Simulation summary

1. B2NAs [R3m]: PBE unit cell volume (hexagonal axes) 120.4 Å³, number of formula units Z 3, volume per atom 10.04 Å³
2. AlBAs2 [R3m]: LDA unit cell volume (hexagonal axes, Z = 3) 212.1 Å³
3. K2P2S6 [Immm]: r2SCAN+rVV10 unit cell volume 503.6 Å³, number of atoms in the cell 20
4. ReMo2S5Se [P3m1]: PBE+D3(BJ) unit cell volume 157.9 Å³, number of formula units Z 1